Calculated properties

[DFT-HSE06] CaSSe2Sn2 (Amm2): cell volume (Z = 4) = 626.8 Å³
[r²SCAN+rVV10] sodium metabismuthate (NaBiO3) (P-31c): cell volume (Z = 4) = 286.2 Å³
[DFT-PBE] CoLaP (P213): cell volume = 226.1 Å³, number of atoms in the cell = 12, volume per atom = 18.84 Å³
[DFT (LDA)] ScGaIn2O6 (R3): cell volume (hexagonal axes) = 339.1 Å³, number of atoms in the cell = 30